Simulation summary

We ran r²SCAN on face-centered cubic gold and found that its conventional cell volume (4 atoms) is 70.10 Å³.
We ran r²SCAN on Al4MnCa in Pmma, No. 51 and found that its conventional cell volume (12 atoms) is 219.6 Å³ and its volume per atom is 18.30 Å³.
When Zn11FeHf3Tb in P4mm, No. 99 is calculated with GGA-PBE, the conventional cell volume is 272.3 Å³ and the number of atoms in the cell is 16.
We ran HSE on SrLaAgSe3 in C2/m and found that its conventional cell volume (24 atoms) is 676.3 Å³ and its volume per atom is 28.18 Å³.
When Ta2SeS in P-6m2, No. 187 is calculated with GGA-PBEsol, the conventional cell volume is 64.23 Å³, the number of formula units Z is 1 and the volume per atom is 16.06 Å³.
When Mg2SSe in Cm, No. 8 is calculated with GGA-PBEsol, the conventional cell volume is 388.1 Å³ and the number of formula units Z is 4.
We ran Stillinger-Weber (force field) on Cd3ZnTe4 in R3m and found that its conventional cell volume (hexagonal axes) is 778.4 Å³ and its number of formula units Z is 3.
When rock-salt TaC in Fm-3m is calculated with DFT-LDA, the conventional cell volume is 86.62 Å³, the number of atoms in the cell is 8 and the volume per atom is 10.83 Å³.
We ran GGA-PBEsol on AlAu8 in C2/m, No. 12 and found that its conventional cell volume is 301.8 Å³ and its number of atoms in the cell is 18.
When NaAlSiO4 in P213 is calculated with r²SCAN, the conventional cell volume (28 atoms) is 394.8 Å³ and the volume per atom is 14.10 Å³.
We ran GGA-PBEsol on Cr2N in P-3m1 and found that its conventional cell volume is 28.56 Å³ and its number of formula units Z is 1.
We ran r²SCAN+rVV10 on VIBr2 in Cmcm and found that its conventional cell volume is 489.6 Å³, its number of atoms in the cell is 16 and its volume per atom is 30.60 Å³.
We ran GGA-PBE on beta1-ZnNi and found that its conventional cell volume is 24.10 Å³, its number of atoms in the cell is 2 and its volume per atom is 12.05 Å³.
When Sn5ZnNa2 in C2, No. 5 is calculated with r²SCAN, the conventional cell volume is 453.9 Å³, the number of formula units Z is 2 and the volume per atom is 28.37 Å³.
When Ga3IrRh2 in P4/mmm, No. 123 is calculated with r²SCAN, the conventional cell volume is 81.90 Å³ and the number of formula units Z is 1.
We ran GGA-PBEsol on PdPt2Ir3 in P-1, No. 2 and found that its conventional cell volume (6 atoms) is 86.58 Å³.